Computed values

AgCu<sub>2</sub>BiSe<sub>4</sub> [No. 42] / r2SCAN+D3(BJ)-ATM / cell volume V 787.6 Å³ / number of formula units Z 4
LuHfIr<sub>6</sub>Te<sub>4</sub> [No. 164] / r2SCAN+D4 / cell volume V (12 atoms) 243.6 Å³ / volume per atom 20.30 Å³